r²SCAN+U, averaged at 300 K run on double perovskite Tl2NiMnO6 finished: mean hole mass = 1.53 mₑ